* Ta₅Pd₂ in #139: r²SCAN net moment 0.00 μB/formula unit
* Cu₄TiS₄ in #121: HSE magnetic moment 0.00 μB/formula unit
* NaCaAs in #129: r2SCAN+rVV10 net magnetic moment per f.u. 0.00 Bohr magnetons
* GeAs4Se in P3m1: r2SCAN+rVV10 magnetic moment 0.00 μB/formula unit
* Pr2SiO4(CN2) in P-1: r²SCAN (remark: 4f moments left out) magnetic moment 0.00 μB/formula unit
* Co₈Al in #139: r2SCAN+rVV10 net magnetic moment per f.u. 13.83 Bohr magnetons
* wurtzite manganese selenide: HSE (remark: not the ground state) magnetic moment per formula unit 5.0 μB
* TaW₇ in #229: r²SCAN magnetic moment per formula unit 0.00 μB
* Ta₄Co₇Ni in #12: r²SCAN (remark: another spin order may be lower) total magnetic moment 10.38 μB per formula unit
* YURh₄B₄C₂ in #65: AM05 (remark: another spin order may be lower) magnetic moment 1.40 μB per formula unit
* mullite-type BiMn₂O₅: r²SCAN magnetic moment 0.00 μB per formula unit
* BaLaCuNiO₅ in #123: r²SCAN total magnetic moment 0.61 μB/formula unit
* hafnium oxide in #137: r²SCAN net magnetic moment 0.00 μB per formula unit
* VRhAs in #62: GGA-PBEsol (remark: other calculations of this phase find no net moment) total magnetic moment per formula unit 0.94 μB
* Zn3CrN4 in P-43m: r²SCAN net moment per formula unit 0.00 μB
* CoFeAl in #107: r2SCAN-L (remark: another spin order may be lower) total spin moment 3.40 μB/formula unit